First-principles data

Formula & Space group & Case & experiment & Method & Result \\
\hline
hafnium(10$\bar{1}$1) (P6$_{3}$/mmc)/iron(110) (Im$\bar{3}$m) interface & - & - & - & r²SCAN+rVV10 & W$_{sep}$ 4.49 J m⁻²; shortest distance across the interface 2.54 Å; contact potential difference V$_{CPD}$ -0.81 eV \\
CuScS2 & P3m1 & interstitial Cu & - & DD-RSH-CAM & trap level E$_{t}$ − E$_{v}$ (+/0) 2.24 eV; trap depth E$_{c}$ − E$_{t}$ (+/0) 0.04 eV \\
tetraphosphorus hexasulfide & P2$_{1}$/c, no. 14 & - & - & r²SCAN+rVV10 & 3p orbital population per P atom (occupied states) 3.0; 3p orbital population per S atom (occupied states) 4.4; DOS-weighted average of E − E$_{VBM}$ over occupied S 3p states -3.07 eV \\
Cs2BaI4 & C2 & - & Cs2BaI4 (phase not stated): density 4.5 g/cm³ (Eu-doped) & r²SCAN & density 4.31 g/cc; signed distance to the hull of all other phases (positive above) 20 meV/atom; cohesive energy E$_{c}$ 3.11 eV/atom \\
C2H6ClCuSe & P21/c & - & - & r²SCAN+rVV10 & Cu-site V$_{zz}$ -2.44 ×10²¹ V/m²; η$_{Q}$(Cu) 0.69; Cu quadrupolar coupling magnitude 13.0 MHz; highest zero-field quadrupole resonance frequency of the Cu nuclei 6.99 MHz; Se-site V$_{zz}$ -39.7 ×10²¹ V/m²; η$_{Q}$(Se) 0.59 \\
Sc$_{2}$NiPtBi$_{2}$ intermetallic & Pm, no. 6 & - & - & r²SCAN & E above hull 12 meV/atom; cohesive energy E$_{c}$ 4.69 eV/atom; density 9.84 g/cc; ΔH$_{f}$ (incl. SOC) -0.815 eV/atom \\
hexagonal antiperovskite Ba$_{3}$SbN & - & p-type conduction & - & HSE06 + spin-orbit coupling & S (300 K, doping 1e+18 cm⁻³) 337 uV/K; S (300 K, doping 1e+19 cm⁻³) 166 uV/K; S (300 K, doping 1e+20 cm⁻³) 68 uV/K; S (300 K, doping 1e+21 cm⁻³) 35 uV/K \\
VNi$_{4}$Ru intermetallic & Cmcm, no. 63 & - & - & r²SCAN & absorption cross section per unit volume of a small sphere in water from 400 to 700 nm 8.0 μm²/μm³; absorption cross section per unit volume of a small sphere in water from 700 to 1350 nm 2.3 μm²/μm³ \\